{"formula": "Ir5Zn2SiB2", "sg": "P4/mbm, tetragonal", "xc": "r²SCAN", "cell volume V (Z = 2) [Å³]": 247.8}
{"formula": "Rh-Cu compound Rh4Cu", "sg": "I4/m, tetragonal", "xc": "GGA-PBEsol", "unit cell volume [Å³]": 131.5, "number of atoms in the cell": 10}
{"formula": "Pd-Cu-Au compound Pd7Cu2Au3", "sg": "Fmmm, orthorhombic", "xc": "r²SCAN", "volume of the conventional unit cell (48 atoms) [Å³]": 722.4}
{"formula": "silver palladium oxide Ag2PdO2", "sg": "Immm, orthorhombic", "xc": "MS2", "cell volume V (10 atoms) [Å³]": 134.4}